Computed values

When Na2MnRh2S6 (space group C2/m) is calculated with r2SCAN, the formation energy is -0.91 eV/atom.

We ran r2SCAN on AgCrSnSe4 (space group Imma) and found that its formation energy is -0.55 eV/atom.